LiMnIO6 (R-3) / DFT-r2SCAN / magnetization M: 0.00 μB/atom
InSbSeTe2, nanosheet, two monolayers stacked with a 180° twist, tellurium above selenium / DFT (LDA) (remark: doubtful) / E_vac − E_CBM: 5.44 eV
TiMo (Pm-3m) / optB88-vdW / volume per atom: 15.7 Å3/atom
CeYCSe (R3m) / DFT-PBE / mass density: 6.34 g cm⁻³ / ΔE vs. competing phases: -15 meV atom⁻¹ / cohesive energy: 5.86 eV/atom / Fermi-level density of states: 0.74 per eV per atom
SrTe2 (I4/mcm) / GW (G0W0@PBE) / calculated minimum direct band gap: 2.181 eV
MnTiBr5 (C2/m) / r²SCAN+U+rVV10 / mass density: 4.27 g cm⁻³ / ΔE vs. competing phases: 8 meV atom⁻¹
LuCo3O6 (C2/m), temperature: 300 / Boltzmann equation in r²SCAN / isotropic average of the lattice thermal conductivity at 300 K at the r2SCAN level: 28.5 W/mK / r2SCAN BTE phonon thermal conductivity κph in the direction of poorest heat conduction at 300 K: 12.09 W/mK / lattice thermal conductivity anisotropy ratio κ_max/κ_min at 300 K (BTE, r2SCAN): 3.40 / r2SCAN Boltzmann-equation mean phonon linewidth relative to frequency at 300 K: 0.6 % / fractional contribution of intermode tunnelling to κph at T = 300 K from the phonon Boltzmann equation in r2SCAN: 1 %
lanthanum bromide (P63/m), in the LaCl3 lattice / DFT-PBEsol / calculated minimum direct band gap: 2.934 eV [experiment: LaBr3 (hexagonal, P63/m): band gap = 5.6 eV (single crystal, Ce-doped)]
Hf2TeBr6 (P-1) / r²SCAN+rVV10 / volume per atom: 31.9 Å3/atom
thorium oxytelluride (P4/nmm), spin-paired calculation / r²SCAN+rVV10 / compression modulus: 86 GPa
Al6N5Sb (Cm) / PET-OMat-S (machine-learned potential) / lowest q = 0 optical phonon frequency ν_opt (minus sign if imaginary): 81.07 cm^-1
CsLiTe (P63/mmc) / DFT-HSE06 / calculated VBM–CBM gap: 2.74 eV
NaCl-type potassium iodide / HSE06@PBE / calculated VBM–CBM gap: 4.94 eV [experiment: band gap = 6.3 eV (rocksalt, 80 K, direct, Γ15(3/2)-Γ1 interband threshold, optical absorption)]
GaAs grown in a hydrogen ambient (10^−3.5 bar, 550 °C, anion share 0.5) with Zn at a doping level of 10^18.75 cm⁻³ and given a post-growth anneal at 350 °C / VASP (PBEsol with hybrid band edges) / log10 of the free hole concentration p in cm⁻³: 18.75 / log₁₀(compensating charge density/cm⁻³): 14.41 / supersaturation of the dopant: -0.184 eV
zirconium triiodide (P63/mcm) / r²SCAN+rVV10 / magnetization M: 0.00 μB/atom
Ba3GaS4Cl (Pnma) / DFT-HSE06 / calculated minimum direct band gap: 4.19 eV